Simulation summary

1L WSSe (S side down) supported on Ir(100) was studied in r2SCAN+rVV10, where its unrelaxed interfacial cleavage energy equals 1.70 J m-2, its monolayer–substrate separation equals 2.24 Å, its contact work function equals 5.75 eV and its change in E_vac after adding the 2D layer equals -1.66 eV.